Computed values

r2SCAN+rVV10 gives NiAl2S4 (P-3m1) a total spin moment per formula unit of 0.00 μB.

r2SCAN meta-GGA predicts that PbZr23Sn8O64 (P-42m) has a magnetic moment of 0.00 μB per formula unit.

r2SCAN+rVV10 predicts that CuH4VO4 (P-1) (remark: another spin order may be lower) has a total magnetic moment per formula unit of 2.0 μB.

r2SCAN+rVV10 predicts that Au4MnTe4 (I-42m) (remark: another spin order may be lower) has a total spin moment of 4.06 μB/formula unit.